BiYO$_3$ (Pnma), Fe at the Y position | r2SCAN with HSE06 band edges (remark: further charges may be stable) | zero-phonon line energy E$_{ZPL}$ for capture of a hole by the defect with charge -1 2.12 eV | relaxation energy E$_{rel}$ (hole capture, initial charge -1) 0.80 eV | mean phonon energy E$_{ph}$ for capture of a hole by the -1 charge state 52 meV | emission maximum assuming radiative hole capture by a center of charge -1 1.32 eV | emission FWHM at 300 K for hole capture in charge state -1 0.55 eV
β-zinc diphosphide (P2$_1$/c), Ge at the P position, site 4e at 0.08 0.74 0.89 | HSE06 | zero-phonon line energy E$_{ZPL}$ for capture of a hole by the defect with charge -1 0.95 eV | relaxation energy E$_{rel}$ (hole capture, initial charge -1) 0.18 eV | mean phonon energy E$_{ph}$ for capture of a hole by the -1 charge state 30 meV | lower-bound Huang-Rhys factor for capture of a hole by the defect with charge -1 6.1 | crossing-point barrier for nonradiative multiphonon hole capture by the center in charge state -1 0.81 eV | emission maximum assuming radiative hole capture by a center of charge -1 0.77 eV